First-principles data

Compound, Symmetry, System, measured, Functional, Remark, Result
orthorhombic Zn₆Au₅Ni, #71, -, -, DFT (r2SCAN), -, width of the energy range where the principal components of Re ε differ in sign 0.00 eV; mean imaginary part of the interband dielectric function from 800 to 2500 nm 21
monoclinic MoNb₃Ti, #8, -, -, DFT (r2SCAN), -, free-carrier plasma frequency 5.07 eV; root-mean-square Fermi velocity 3.90 ×10⁵ m/s; λ × ρ0 8.29 ×10⁻¹⁶ Ω m²; lowest Drude plasma frequency 4.64 eV; highest plasma frequency ωp in any direction 5.34 eV; resistivity scaling figure of merit ρλ for the best axis 7.57 ×10⁻¹⁶ Ω m²
trigonal Ga₃Fe₂Mn₄, #164, -, -, DFT (r2SCAN), -, d ln μ/d ln V of the magnetic moment μ 0.76; B 99.3 GPa
TlAgI3, P21/m, -, -, r2SCAN+rVV10, -, nearest-neighbour Ag–I distance 2.74 angstrom; nearest-neighbour Tl–I distance 3.42 angstrom
orthorhombic RhSc₂Si, #38, -, -, DFT (r2SCAN), -, real dielectric function ε1(633 nm) -1.7; ε2 at 633 nm 17
KCu2NbSe4, Ama2, "Cu vacancy, site 4b at 0.25 0.39 0.25, in the growth that favours it most", -, r2SCAN+rVV10 with HSE06 band edges, -, "defect formation energy ΔHD,q (q = 0, EF = EV) 1.12 eV; defect formation energy ΔHD,q (q = -1, EF = EV) 1.25 eV"
RbRhTe2, P-3m1, -, -, hybrid DFT (HSE06), -, calculated minimum direct energy gap 1.60 eV; calculated fundamental gap including spin–orbit effects 0.61 eV
V3Si0.25Sn0.75, Pm-3n, random alloy, -, DFT (r2SCAN), -, V/N 14.9 Å³ per atom
monoclinic CuBiCaS₃ (001) surface, #11, "top layer S, then S and Bi", -, DFT (r2SCAN), -, surface formation energy 0.36 J m-2
orthorhombic ZnNiPdCa₂, #44, "+3% biaxial strain in the (001) plane, other dimensions held", -, r2SCAN+rVV10, -, calculated electronic band gap 0.00 eV
triclinic C₂₆H₁₂F₆P₂S₄, #2, -, -, rev-vdW-DF2, -, "calculated direct gap Eg,dir 1.187 eV"
C15 NbCo2, Fd-3m, -, formation enthalpy -13.7 kcal/mol (298 K), B3LYP, -, ΔHf 0.02 eV per atom
orthorhombic SnNiLu, #62, -, -, DFT (r2SCAN), -, lightness (L*) 73; CIE a* 4; CIELAB yellow-blue coordinate b* 4; C*ab 6
K2ScGaBr6, R-3, -, -, hybrid DFT (HSE06), -, calculated electronic band gap 3.40 eV
rhombohedral V₃GaCoSe₈, #160, -, -, DFT (r2SCAN), -, "root mean square atomic displacement (Co, ∥ c, 298 K) 0.087 angstrom; Co RMS displacement ⊥ c at 298 K 0.093 angstrom; root mean square atomic displacement (Ga, ∥ c, 298 K) 0.088 angstrom; Ga RMS displacement ⊥ c at 298 K 0.083 angstrom; root mean square atomic displacement (V, ∥ c, 298 K) 0.084 angstrom; V RMS displacement ⊥ c at 298 K 0.082 angstrom"
HfZrTi2Se8, C2/m, -, -, r2SCAN+rVV10, -, V/N 23.7 Å³ per atom
A-site-ordered perovskite Fe₄Cu₃DyO₁₂, -, -, -, r2SCAN+U, 4f levels left out; 4f moments left out, hydrostatic pressure coefficient of the energy gap -7.2 meV/GPa; calculated dE_g/d ln V 1.54 eV; calculated volume deformation potential of the minimum direct band gap 1.69 eV; d ln μ/d ln V of the magnetic moment μ 0.14; B 212 GPa
tetragonal SnTl₃Ca₄, #123, -, -, DFT (r2SCAN), -, tin 5p occupation number per atom 3.5; mean energy of the filled tin 5p states measured from the Fermi level -2.01 eV
monoclinic Ti₈Ge₂Sb, #12, -, -, DFT (r2SCAN), -, single-crystal elastic constant C44 69.9 GPa; single-crystal elastic constant C55 48.9 GPa; single-crystal elastic constant C66 81.5 GPa; single-crystal elastic constant C15 -2.5 GPa; single-crystal elastic constant C25 27.6 GPa; single-crystal elastic constant C35 -17.0 GPa
tetragonal SnPt₂CaSi, #129, -, -, DFT (r2SCAN), -, single-crystal elastic constant C11 170 GPa; single-crystal elastic constant C12 67.6 GPa; single-crystal elastic constant C13 108 GPa; single-crystal elastic constant C33 180 GPa; single-crystal elastic constant C44 38.7 GPa; single-crystal elastic constant C66 23.6 GPa
cubic FeV₃, #223, -1.5% biaxial strain in the (001) plane, -, PET-OMat-S (machine-learned potential), -, V/N 12.3 Å³ per atom
monoclinic Ag₂Ba₆P, #14, -, -, DFT (r2SCAN), -, cohesive energy of the solid 2.79 eV per atom; ρ_calc 4.13 g cm⁻³
triclinic CaSb₂F₁₂, #2, -, -, r2SCAN+rVV10, -, single-crystal elastic constant C24 0.2 GPa; single-crystal elastic constant C25 -2.3 GPa; single-crystal elastic constant C26 2.7 GPa; single-crystal elastic constant C34 -3.3 GPa; single-crystal elastic constant C35 3.0 GPa; single-crystal elastic constant C36 4.3 GPa
trigonal Zn₂AgNi₂Ca, #164, -, -, MACE-MPA-0 (machine-learned potential), -, lowest optical phonon frequency at Γ (imaginary shown as negative) 83.51 1/cm
trigonal FeBaO₆I (112̄0) surface, #149, 7.9 Å film, -, HSE12s, not the ground state, surface IP 7.01 eV
orthorhombic AgMg₄La, #51, -, -, DFT (r2SCAN), -, V/N 24.8 Å³ per atom
hexagonal Ni₈LaSrB₂ (202̄1) surface, #191, no spin, -, DFT (LDA), -, surface formation energy 2.04 J m-2
Bi2Te2Se on BiBrTe, -, -, -, HSE06 with r2SCAN's spin-orbit shift, -, calculated band gap of the bottom layer 1.41 eV
tetragonal VTi₄Ge₃ (101) surface, #140, 8.8 Å film, -, DFT (r2SCAN), -, surface formation energy 1.99 J m-2
Ge3C, C2/m, -, -, PET-OMAD-S (machine-learned potential), without LO-TO splitting, maximum zone-center phonon frequency (no LO-TO splitting) 632 1/cm
monoclinic cobalt pyrovanadate, #14, -, -, r2SCAN+U, -, largest spin magnetic moment in an atom-centered sphere 2.59 μB; E(best non-AM order) − E(best AM order) -2.0 meV per magnetic atom
monoclinic GaMgAgSe₃, #8, Al_Mg, -, r2SCAN+rVV10 with HSE06 band edges, -, (+1/0) charge transition level above the VBM 1.27 eV; donor ionization energy (+1/0) 0.03 eV